First-principles data

Compound & Symmetry & Case & experiment & Method & Remark & Result \\
\hline
AlHg2CuTe4 & Pmn2_1 & self-trapped electron polaron & - & r2SCAN+rVV10 & no self-trapped carrier was found & E_ST 0.00 eV \\
Pu2FrF8 & C2/m & - & - & r²SCAN & - & volume 17 Å^3/atom \\
InTlP2Se6 & P-1 & - & - & r2SCAN+rVV10 & - & elastic constant C11 61.9 GPa; elastic constant C12 9.1 GPa; elastic constant C13 13.7 GPa; elastic constant C22 26.3 GPa; elastic constant C23 14.0 GPa; elastic constant C33 60.6 GPa \\
wurtzite AlAs & P63mc & As vacancy & - & r2SCAN with HSE06 band edges & further charges may be stable & zero-phonon transition energy for hole capture by the q = 0 defect 1.25 eV; E_rel (h⁺ capture at q = 0) 0.53 eV; average phonon energy for hole capture in charge state 0 25 meV; lower bound on the HR factor for hole capture at charge 0 21.3; classical hole capture barrier (q = 0) 0.24 eV; luminescence band maximum for radiative capture of a hole by the defect with charge 0 0.72 eV \\
InRu3CoSc3 & R-3m & - & - & r²SCAN & - & shear modulus 66 GPa; tensile modulus 173 GPa \\
(110)-oriented full-Heusler PbPd2Sc surface & - & d_slab = 4.7 Å & - & PBEsol & - & work function Φ 3.9 eV \\
Sc8CO4N3 & R-3m & - & - & r²SCAN & - & reflectance at 450 nm 15 %; reflectance at 550 nm 4 %; reflectance at 633 nm 54 %; reflectance at 650 nm 59 % \\
stannite Cu2CdSnS4 & I-42m & at 1.5 GPa & - & LDA & - & volume 20 Å^3/atom \\
HfCuCa2Se5 & Cmc2_1 & - & - & r²SCAN & - & partial DOS of Ca 3d states at E_F per eV and Ca atom 0.038; partial DOS of Cu 3d states at E_F per eV and Cu atom 0.62; partial DOS of Hf 5d states at E_F per eV and Hf atom 0.15; partial DOS of Se 4p states at E_F per eV and Se atom 0.43 \\
CdHgSe2 & Pmc2_1 & - & - & PBEsol & - & lowest optical phonon frequency at Γ (imaginary shown as negative) 20.85 cm-1 \\
MoHf & Imma & - & - & r²SCAN & - & principal EFG component V_zz at the Hf site -6.37 ×10²¹ V/m²; η_Q(Hf) 0.39; abs(C_Q) for Hf 519 MHz; max. NQR freq. (Hf) 109 MHz; principal EFG component V_zz at the Mo site 2.87 ×10²¹ V/m²; η_Q(Mo) 0.58 \\
C6H4IN3 & P2_1/c & - & - & r2SCAN+rVV10 shifted to the HSE06 gap & - & refractive index at 589 nm at 21° to the c axis 1.64; refractive index n along [010] at λ = 589 nm 2.21; 589 nm refractive index along an indicatrix axis inclined at 23° to a 2.26 \\
SrLiBO3 & P2_1/c & - & SrLiBO3 (P21/c): optical gap = 5.81 eV (powder, Gd-doped phosphor study, sol-gel, diffuse reflectance) & revPBE+D3 & - & theoretical energy gap 4.8 eV \\
FeMnGe & Pnma & - & - & r2SCAN + spin-orbit coupling & - & magnetocrystalline anisotropy energy per unit volume 0.72 MJ/m³; magneto-crystalline anisotropy energy E_MCA 0.087 meV per magnetic atom; anisotropy field 1.1 T; κ (magnetic hardness) 0.59; BH_max limit 517 kJ/m³; magnetic polarization J (spin only) 1.61 T \\
Al3BC3 & P6_3cm & Be replacing B, on the 4b lattice site, (x, y, z) = (1/3, 2/3, 0.26) & - & HSE06 & - & (0/-) acceptor level above the valence band 0.16 eV; (0/-) acceptor level below the conduction band 2.42 eV \\
Ir4FeLa2P3 & P-4m2 & - & - & r²SCAN & - & volume 17 Å^3/atom \\